Simulation summary

r²SCAN+D4 predicts that Ti5Te2 in I4/mmm (remark: the magnetic order is undecided) has a net moment of 0.02 μB per atom.